Calculated properties

GGA-PBEsol gives AgGdS2 (I4_1md) a magnetic moment per atom of 1.75 μB/atom.
r²SCAN gives trirutile-type lithium hexafluorogermanate a separation between the self-trapped electron level and the bottom of the conduction band of 4.27 eV, a stabilization energy due to electron self-trapping of 1.80 eV and a self-trapping energy of a metal- or metalloid-centered electron polaron of 1.80 eV.
r²SCAN gives HNa2O9P3 (P-1) an E_hull of 0.0 meV atom⁻¹, a cohesion energy of 4.92 eV/atom and a D_calc of 2.53 g cm⁻³.
r²SCAN predicts that YAuPb (F-43m) has a formation energy from the elements of -0.82 eV/atom.
r2SCAN+U predicts that Cu4PtO5 (P2/m) has a Cu 3d orbital occupancy per atom of 9.3, an occupied Cu 3d band centre relative to the VBM of -4.55 eV, a Pt 5d orbital occupancy per atom of 8.3, an occupied Pt 5d band centre relative to the VBM of -2.68 eV, an O 2p orbital occupancy per atom of 5.1 and an occupied O 2p band centre relative to the VBM of -4.76 eV.
r2SCAN+rVV10 predicts that Al2TiS4 (P-3m1) has a volume of 20.1 Å3/atom.
r2SCAN+U predicts that Ba2MnTiO6 (R-3m) has a Weiss temperature of -37 K.
r²SCAN gives LaIr (Pnma) a σ_abs/V for a small spherical nanoparticle in water at λ = 400–700 nm of 10 μm²/μm³ and a σ_abs/V for a small spherical nanoparticle in water at λ = 700–1350 nm of 2.8 μm²/μm³.
r²SCAN gives Y3ZrAl8 (R3m) a σ_abs/V for a small spherical nanoparticle in water at λ = 400–700 nm of 12 μm²/μm³ and a σ_abs/V for a small spherical nanoparticle in water at λ = 700–1350 nm of 3.6 μm²/μm³.
r2SCAN+U gives F6KPu2 (I4/mmm) a magnitude of ms(Pu) with SOC of 4.67 Bohr magnetons and a net spin moment μS from a spin-orbit calculation of 10.73 μB per formula unit.
GGA-PBEsol predicts that neutral antisite Cu on the Ag sublattice (CuAg) (next to 8 Ag and 4 Cu) in Ag7Cu (I4/mmm) (32-atom cell, Ag-rich) has a formation enthalpy of -0.10 eV.
dielectric-dependent PBE0 predicts that the Si0.5Y0.5O1.27N0.32/GaN interface (remark: a learned potential made the glass) has a computed Eg (insulator) of 5.742 eV.
r²SCAN gives Ba4CaZn (P4/mmm) a formation energy from the elements of -0.07 eV/atom.
r2SCAN+U gives BeF5Fe (Pnma) an E_hull of 27 meV atom⁻¹ and a D_calc of 2.67 g cm⁻³.
r2SCAN + SOC predicts that hole carriers in SbSeTe (C2/m) (remark: The undoped crystal's own electrons and holes change the coefficient by 10 μV/K or more up to 10¹⁹ per cm³ at 300 K, up to 10²⁰ at 600 K and up to 10²⁰ at 900 K, and the second set's often at heavier doping and lower temperature too. Those values, of which some even have their sign reversed, hang on the overlap, and on giving electrons and holes the same relaxation time. r2SCAN can close a real gap. HSE06 gives these bands a gap of 0.21 eV) has an absolute Seebeck coefficient S(T = 900 K) at doping level N = 1e+18 cm⁻³ of -21 μV/K, an absolute Seebeck coefficient S(T = 900 K) at doping level N = 1e+19 cm⁻³ of -12 μV/K, an absolute Seebeck coefficient S(T = 900 K) at doping level N = 1e+20 cm⁻³ of 76 μV/K and an absolute Seebeck coefficient S(T = 900 K) at doping level N = 1e+21 cm⁻³ of 138 μV/K.
HSE predicts that W replacing Ta (WTa) in Li2NbO6Ta (R3) has an emission FWHM at 300 K for hole capture in charge state 0 of 0.73 eV.
r²SCAN predicts that CaIrZn (Cmcm) has a modulus of rigidity of 39 GPa and a Young's modulus E of 102 GPa.
r2SCAN, with independent particles predicts that Ca3CdSn3 (C2/m) has a film k at 193 nm of 1.93, a refractive index n of the film at 193 nm of 0.93 and a layer thickness d (OD = 3, λ = 193 nm) of 59 nm.
optB88-vdW gives CaO6Pb2Pt (Cmmm) a lowest optical phonon frequency at Γ (imaginary shown as negative) of 60.52 cm⁻¹.
r²SCAN gives strontium mononitride (C2/m) a magnetic moment per atom of 0.00 μB/atom.
HSE predicts that the H-C pair (H_i–C_O) in beta-gallium sesquioxide has a trap level Et − Ev (+3/+1) of 2.32 eV, a trap depth Ec − Et (+3/+1) of 1.86 eV, a trap level Et − Ev (+1/-1) of 2.62 eV and a trap depth Ec − Et (+1/-1) of 1.56 eV.
r²SCAN gives Ba4O12Sn3Y (Im-3m) (remark: metallic, and in good metals electrons carry most of the heat) a bulk/shear modulus ratio of 1.76, a speed of sound (longitudinal) of 6.18 km s⁻¹, a S-wave velocity VS of 3.51 km s⁻¹, a vm of 3.91 km s⁻¹, a T_Debye of 473 K and a minimal lattice thermal conductivity (k_min) of 1.2 W/mK.
r2SCAN+rVV10 gives a Ba6Hf5S16(0 0 1) slab (I4/mmm) (terminated by S over Ba) a surface energy σ of 0.45 J/m².
PET-OMat-S (machine-learned potential) predicts that zinc indium selenide (P-42m) has a formation energy from the elements of -0.60 eV/atom.
r2SCAN+U gives CrTiO3(OH) (Pmc21) a computed electronic band gap of 2.28 eV.
HSE06 + SOC predicts that AZTS (I-4) has a Seebeck coefficient S of the undoped material at 900 K of -626 μV/K.
r²SCAN gives MgW2Ir3 (P4/mmm) a bare plasma frequency ωpl of 6.37 eV, an RMS Fermi velocity of 6.84 ×10⁵ m/s, a λ × ρ0 of 8.75 ×10⁻¹⁶ Ω m², a ħω_p,min of 5.65 eV, a largest intraband plasma frequency of 6.70 eV and a ρ × λ (best axis) of 8.06 ×10⁻¹⁶ Ω m².
r2SCAN with HSE06 band edges gives N vacancy in Zn3WN4 (Pmn21) (site 2a at 0 0.14 0.62) (remark: further charges may be stable) an emission FWHM at 300 K for hole capture in charge state 0 of 0.45 eV.
r²SCAN predicts that Mo6S8Sb (R-3) has a volume of 18.5 Å3/atom.
r2SCAN+U predicts that Mg3MnO4 (Pmmm) has a principal component of the electric field gradient at the manganese site of -1.69 ×10²¹ V/m², an asymmetry parameter of the electric field gradient at Mn of 0.86, an unsigned quadrupole coupling constant (QCC) of Mn of 13.5 MHz and a max. NQR freq. (Mn) of 3.64 MHz.
r²SCAN gives MoTi4V2 (R-3m) an average Ti Bader charge of 0.74 e, an average V Bader charge of -0.45 e and an average Mo Bader charge of -2.08 e.
r²SCAN predicts that LaTaON2 (Fmmm) has a formation energy from the elements of -2.20 eV/atom.